Q: What does DFT (PBEsol) give for Pd4Ni4Pt [I4/mmm]?
A: The unit cell volume is 232.7 Å³, the number of atoms in the cell is 18 and the volume per atom is 12.93 Å³.

Task: estimate the rVV10 result for LaHI2 [Cmcm, #63].
Answer: unit cell volume 482.8 Å³ and number of formula units Z 4

Q: What does BEEF-vdW give for Pu2InGa [P4/mmm, #123]?
A: The unit cell volume is 99.14 Å³ and the number of atoms in the cell is 4.

Q: What does DFT (PBEsol) give for TaN [P-62m]?
A: The cell volume (6 atoms) is 67.45 Å³.

Q: What does PET-OMat-S (machine-learned potential) give for TiMoC [P3m1, #156]?
A: The volume of the unit cell (3 atoms) is 38.04 Å³ and the volume per atom is 12.68 Å³.

Q: What does SevenNet-l3i5 (machine-learned potential) give for InBiSb2 [P-4m2, #115] (remark: doubtful: it relaxed to a cell whose proportions differ from the given one's by over 8%)?
A: The cell volume V is 163.9 Å³ and the number of formula units Z is 1.

Task: estimate the r2SCAN meta-GGA result for MgTeO4 [Pbcn, #60].
Answer: cell volume V 271.7 Å³ and number of formula units Z 4

Q: What does PBE+D3(BJ) give for In2SeS [Pm, #6]?
A: The unit cell volume (8 atoms) is 222.2 Å³.